crystal, symmetry, functional, remark, result
tetragonal LuFe₂CoC, No. 123, HLE17, another spin order may be lower, net moment 5.65 μB per formula unit
rhombohedral tungsten trifluoride (WF₃), No. 167, HSE06, -, magnetic moment 0.00 μB/formula unit
monoclinic SrCa₃Si₂, No. 11, r²SCAN, -, magnetic moment per formula unit 0.00 μB
tetragonal Nd₂AlNO₃, No. 107, PBEsol+U+SOC, other calculations of this phase find no net moment, total magnetic moment 5.90 μB per formula unit
Sr8Bi2Sb3, Cmmm, r²SCAN+rVV10, -, total magnetic moment 0.5 μB per formula unit
monoclinic MnRhO₄, No. 4, r²SCAN+D3(BJ), doubtful; another spin order may be lower, net magnetic moment 2.01 μB per formula unit
rhombohedral Sc₃ZrFe₈, No. 160, r²SCAN, -, total magnetic moment per formula unit 13.64 μB
rhombohedral BiAsTeSe₂, No. 160, r²SCAN+rVV10, -, net moment 0.00 μB/formula unit
tetragonal lithium hydride (LiH), No. 136, r²SCAN, -, total spin moment 0.00 μB per formula unit
monoclinic Sr₂MnReO₆, No. 14, r²SCAN, -, magnetic moment per formula unit 3.68 μB
tetragonal Co₃Rh₄Sb, No. 123, r²SCAN, -, net magnetic moment per formula unit 3.37 μB
cubic Pa₂TcCu, No. 225, r²SCAN, -, net moment 0.00 μB/formula unit